| Crystal | Space group | Theory | B0 [GPa] |
|---|---|---|---|
| Mg2Co3Ga | R-3m | PBEsol | 124 |